DFT results

r²SCAN+rVV10 and r²SCAN run on ordered Mg0.5Hg0.5Se (Pmn21) finished: position of the strongest Raman peak = 50 1/cm, area percentage of the strongest Raman peak = 39, Raman scattering efficiency S of the strongest mode = 1400 ×10⁻⁹ per cm per sr, combined scattering efficiency of all Raman-active modes = 3500 ×10⁻⁹ per cm per sr, isotropic average of the electronic dielectric tensor = 6.69
r2SCAN run on KNiIO6 (P312) finished: position of the strongest Raman peak = 600 1/cm, area percentage of the strongest Raman peak = 40, Raman scattering efficiency S of the strongest mode = 1600 ×10⁻⁹ per cm per sr, combined scattering efficiency of all Raman-active modes = 4000 ×10⁻⁹ per cm per sr, isotropic average of the electronic dielectric tensor = 4.36
r²SCAN+rVV10 and r²SCAN run on orthorhombic K3SbS4 finished: position of the strongest Raman peak = 354 1/cm, area percentage of the strongest Raman peak = 44, Raman scattering efficiency S of the strongest mode = 890 ×10⁻⁹ per cm per sr, combined scattering efficiency of all Raman-active modes = 2000 ×10⁻⁹ per cm per sr, isotropic average of the electronic dielectric tensor = 3.71
r2SCAN run on avogadrite (KBF4) finished: position of the strongest Raman peak = 772 1/cm, area percentage of the strongest Raman peak = 56, Raman scattering efficiency S of the strongest mode = 10 ×10⁻⁹ per cm per sr, combined scattering efficiency of all Raman-active modes = 19 ×10⁻⁹ per cm per sr, isotropic average of the electronic dielectric tensor = 1.82